Simulation summary

lanthanum scandate (LaScO₃) (space group R3̄c, No. 167) | MS2 | volume of the conventional unit cell (hexagonal axes) 399.7 Å³ | number of atoms in the cell 30
TlScTe₂ (space group R3̄m, No. 166) | r2SCAN+rVV10 | volume of the conventional unit cell (hexagonal axes) 374.9 Å³ | number of formula units Z 3 | volume per atom 31.24 Å³
Li2MgBr4 (space group Cmmm) | MACE-MPA-0 (machine-learned potential) | volume of the conventional unit cell (14 atoms) 343.1 Å³
In₅Al₂PAs₆ (space group Imm2, No. 44) | DFT (PBE) | volume of the conventional unit cell (28 atoms) 771.1 Å³